First-principles data

With DFT (r2SCAN), we obtain for CePuP2 (R-3m) a calculated E_gap of 0.00 eV.
Calculations on hexagonal CsLuSe2 (P6_3/mmc, no. 194) with r²SCAN+rVV10 yield a calculated E_gap of 2.14 eV.
Calculations on monoclinic CaZrHf2O7 (C2, no. 5) ((001) in-plane biaxial strain of +1%) with hybrid DFT (HSE06) yield a calculated E_gap of 6.09 eV.
With rev-vdW-DF2, we obtain for trigonal Pt2CdGa2 (P-3m1, no. 164) a calculated E_gap of 0.00 eV.